First-principles data

At the HSE06 hybrid DFT level, a neutral antimony vacancy in orthorhombic Al3PAsSb (C2221) (supercell of 24 atoms) shows a theoretical largest Eg near the Fermi energy of 0.294 eV and a theoretical E_LUMO − E_HOMO of 0.000 eV.